Calculated properties

compound, space group, functional, result
BaTa2O6, P4/mmm, HSE06, minimum optical phonon frequency ω_min at the Γ point (imaginary modes negative) 38.48 cm⁻¹
Pb2GeBr6, R-3m, rVV10, incompressibility 19 GPa